Calculations on CaOs3PtSb12 (space group R-3, no. 148) with DFT-r2SCAN yield a conventional cell volume (hexagonal axes) of 1238 Å³, a number of atoms in the cell of 51 and a volume per atom of 24.27 Å³.
Calculations on HfZrNb2S8 (space group P2/m, no. 10) with PBE+D3(BJ) yield a cell volume V (12 atoms) of 236.6 Å³.
Calculations on CsH (space group Pm-3m, no. 221) with r2SCAN+rVV10 yield a unit cell volume of 53.30 Å³, a number of atoms in the cell of 2 and a volume per atom of 26.65 Å³.
With DFT-PBEsol, we obtain for HfW3C2N2 (space group C2/m, no. 12) a conventional cell volume (Z = 2) of 169.4 Å³ and a volume per atom of 10.59 Å³.
Calculations on Ga3N2P (space group R3) with PET-OMat-S (machine-learned potential) yield a volume of the conventional unit cell (hexagonal axes, 36 atoms) of 523.2 Å³.
With DFT-HSE06, we obtain for Y2CoPt (space group P4/mmm, no. 123) a cell volume (Z = 1) of 83.12 Å³.
Calculations on SrTl (space group Pm-3m) with DFT-r2SCAN (remark: doubtful) yield a unit-cell volume (Z = 1) of 67.36 Å³ and a volume per atom of 33.68 Å³.
Calculations on Ru3InSiGe (space group I4/mmm, no. 139) with PET-OMat-S (machine-learned potential) yield a volume of the conventional unit cell of 347.9 Å³, a number of atoms in the cell of 24 and a volume per atom of 14.50 Å³.
Calculations on Sr2CaMoO6 (space group Fm-3m) with DFT-PBEsol yield a cell volume V (Z = 4) of 556.1 Å³ and a volume per atom of 13.90 Å³.
With DFT-PBEsol, we obtain for CsKCa2P2 (space group P4mm, no. 99) a cell volume of 193.2 Å³, a number of formula units Z of 1 and a volume per atom of 32.19 Å³.
Calculations on Sc2Sb2Se3S3 (space group Pm) with r2SCAN+rVV10 yield a unit-cell volume of 248.8 Å³ and a number of formula units Z of 1.
Calculations on PbGe9 (space group Cm, no. 8) with DFT-r2SCAN yield a unit cell volume (20 atoms) of 488.7 Å³ and a volume per atom of 24.44 Å³.
Calculations on TaNi5 (space group F-43m) with DFT-r2SCAN yield a unit cell volume of 277.2 Å³ and a number of atoms in the cell of 24.
With DFT-PBEsol, we obtain for LiCu3O8 (space group Amm2) a volume of the conventional unit cell (24 atoms) of 254.1 Å³.
With DFT-PBE, we obtain for Co2SiO4 (space group Fd-3m, no. 227) a volume of the unit cell of 542.8 Å³ and a number of atoms in the cell of 56.
Calculations on In2AlP3 (space group I-4m2, no. 119) with DFT-HSE06 yield a conventional cell volume of 285.7 Å³ and a number of formula units Z of 2.
Calculations on NpPS (space group Cm, no. 8) with DFT-r2SCAN yield a cell volume (12 atoms) of 247.1 Å³.
Calculations on T′-La2CuO4 (space group I4/mmm) with DFT-r2SCAN yield a cell volume V (Z = 2) of 201.2 Å³.
With DFT-r2SCAN, we obtain for PmTh2Pd (space group Cmcm, no. 63) a conventional cell volume (16 atoms) of 461.8 Å³.
With PBE+D3(BJ), we obtain for TiVSnS6 (space group Cm, no. 8) a cell volume (18 atoms) of 341.2 Å³.
Calculations on Sn5Se3Te2 (space group Immm) with DFT-PBEsol yield a conventional cell volume of 564.4 Å³ and a number of formula units Z of 2.
Calculations on Ta5VCr2 (space group I4/mmm, no. 139) with DFT-PBEsol yield a volume of the unit cell (Z = 2) of 247.6 Å³.
Calculations on AgPbBr2Cl (space group Pm) with HSEsol yield a volume of the conventional unit cell of 175.1 Å³ and a number of formula units Z of 1.
Calculations on Hf4CuC2S (space group P-6m2, no. 187) with DFT-PBEsol yield a cell volume of 118.3 Å³ and a number of formula units Z of 1.